DFT results

crystal	space group	case	functional	remark	result	experiment
hexagonal KSbSi	P6$_{3}$mc	-	r²SCAN	-	D$_{calc}$ 3.35 g/cm³; cohesion energy 2.89 eV/atom	-
wurtzite OZn	P6$_{3}$mc	+1.2% biaxial strain in the (0001) plane	HSE06@PBE	-	theoretical bandgap 2.56 eV	unstrained OZn (hexagonal, P63mc): band gap = 3.3 eV
orthorhombic ClFeO	Pmn2$_{1}$	-	r²SCAN+rVV10	-	theoretical bandgap 1.29 eV	ClFeO (Pmmn): band gap = 1.9 eV
tetragonal Ge$_{2}$Mo$_{5}$Ni	I4/mcm	-	r²SCAN	-	D$_{calc}$ 9.77 g/cm³; E$_{compound}$ − E$_{competing}$ phases 88 meV atom⁻¹; cohesion energy 5.15 eV/atom; density of states at the Fermi level 0.68 per eV per atom	-
orthorhombic CaMgPd	Pnma	-	r²SCAN	-	net spin moment 0.00 Bohr magnetons per atom	-
AlB2-type ScB2	P6/mmm	+0.8% biaxial strain in the (10-10) plane	CHGNet 0.3.0 (machine-learned potential)	without LO-TO splitting	highest-frequency Γ mode without LO–TO splitting 655 cm^-1	-
hcp Cd	-	+0.8% uniaxial strain along [0001]	PBE	-	density of states N(E) averaged over approximately E$_{F}$ ± 0.2 eV 0.249 states/eV per atom; mean Fermi speed 13.35 10⁵ m/s; free-carrier plasma energy averaged over all directions 7.756 eV; in-plane Drude plasma frequency 7.686 eV; intraband plasma frequency ω$_{p}$ (E ∥ c) 7.894 eV; orientationally averaged ρλ figure of merit 12.29 10⁻¹⁶ Ω m²	-
Ti2Ga	P63/mmc	-3% biaxial strain in the (0001) plane	PBEsol	-	strain perpendicular to the (0001) plane 1.741 %	-
alpha-CaF$_{2}$(111) surface	-	15.7 Å film	r²SCAN+D4	-	surface energy per unit area 0.55 J m⁻²	surface energy = 0.45 J/m² (fluorite, single crystal, (111) face, cleavage)
LaHoO2Te	I4mm	temperature: 300	Boltzmann equation in r²SCAN	-	lattice thermal conductivity (κ$_{xx}$ + κ$_{yy}$ + κ$_{zz}$)/3 at 300 K (r2SCAN, BTE) 5.17 W m⁻¹ K⁻¹; lattice thermal conductivity along the least conductive direction at 300 K (r2SCAN) 1.99 W m⁻¹ K⁻¹; r2SCAN anisotropy ratio (max/min) of the lattice thermal conductivity κ$_{L}$ at 300 K 3.4; mode-averaged phonon linewidth normalized by frequency at 300 K with the r2SCAN meta-GGA 1.8 %; ratio of coherence conductivity κ$_{c}$ to total lattice thermal conductivity κ$_{L}$ at 300 K (BTE with the r2SCAN functional) 3 %	-
tetragonal H$_{2}$Hf	-	-	PBEsol with the coupling to phonons	-	γ 1.28 mJ/(mol K²)	-
rhombohedral As$_{2}$HfSr	R$\bar{3}$m	-	HSE06	-	mean atomic volume 24.6 Å3/atom	-